Calculated properties

At the HSE06 level, Ti₂NiGa (space group No. 123) shows a conventional cell volume of 56.97 Å³ and a number of formula units Z of 1.
At the r2SCAN level, NaLiS (space group Pnma) shows a unit cell volume (Z = 4) of 204.1 Å³ and a volume per atom of 17.01 Å³.
According to r2SCAN, Hg3AsS4Br (space group P63mc) has a unit cell volume (Z = 2) of 469.6 Å³.
At the r2SCAN level, TlSc₄S₃ (space group No. 194) shows a unit cell volume of 310.4 Å³ and a number of atoms in the cell of 16.